Simulation summary

Within r²SCAN, TiVMn2 (P4/mmm) is found to have an average on-site plus induced spin moment μ<sub>s</sub> per V of 1.82 μB and an average on-site plus induced spin moment μ<sub>s</sub> per Mn of 1.44 μB. Within r²SCAN, WRu<sub>3</sub> (P6<sub>3</sub>/mmc) is found to have an average frequency weighted by the W partial VDOS of 121 cm-1 and an average frequency weighted by the Ru partial VDOS of 187 cm-1. Within r²SCAN, Ba<sub>2</sub>Mo<sub>3</sub>As<sub>3</sub> (P-6m2) is found to have a lightness in the CIE L*a*b* color space of 72, a CIELAB a* of 0.00, a CIELAB b* of -2 and a C* (CIELAB color) of 2. Within HSE, SnVAsO<sub>6</sub> (P312) (remark: not the ground state) is found to have a bulk modulus B of 225 GPa. FeRuRh<sub>2</sub>Ir<sub>4</sub> (P4/mmm) was studied in r²SCAN, where its shear modulus G equals 178 GPa, its Young's modulus (Y) equals 449 GPa, its ν equals 0.26, its mass per unit volume equals 17.1 g/cm^3, its B equals 311 GPa and its A<sub>U</sub> equals 0.38. A neutral vacancy on the niobium sublattice (v<sub>Nb</sub>) in Nb<sub>4</sub>V<sub>2</sub>Si<sub>5</sub> (Ibam) (site 8j at 0.25 0.44 0, Nb-rich) was studied in r²SCAN, where its ΔE<sub>f</sub> equals 2.57 eV. A substitutional gallium impurity at the zinc site (Ga<sub>Zn</sub>) in ZnC (P6<sub>3</sub>/mmc) (6.25% Ga) was studied in OFR2, where its D(E) averaged from about 0.4 eV below to about 0.4 eV above E<sub>F</sub> equals 0.138 states/eV per atom. A substitutional hafnium impurity at the zirconium site (Hf<sub>Zr</sub>) in CdI2-type ZrTe<sub>2</sub> (1 in 9) was studied in DFT-LDA, where its D(E) averaged from about 0.4 eV below to about 0.4 eV above E<sub>F</sub> equals 0.333 states/eV per atom.